Calculated properties

A niobium substitutional on zirconium neighboring a nitrogen substitutional on oxygen in baddeleyite (ZrO2) was studied in DFT-r2SCAN (remark: N_O–Nb_Zr(+6) may not be converged), where its binding energy Eb for N_O^5+ + Nb_Zr^+ -> (N_O–Nb_Zr)^6+ (energy released on pairing) equals -0.53 eV.